| Crystal | Space group | Theory | Remark | Result |
|---|---|---|---|---|
| alpha-germanium(II) sulfide | - | DFT-LDA | doubtful: it relaxed to a cell whose proportions differ from the given one's by over 8% | unit cell volume (Z = 4) 152.9 Å³ |
| Ra2AgO3 | Immm | DFT (r2SCAN) | - | unit cell volume 235.3 Å³; number of formula units Z 2 |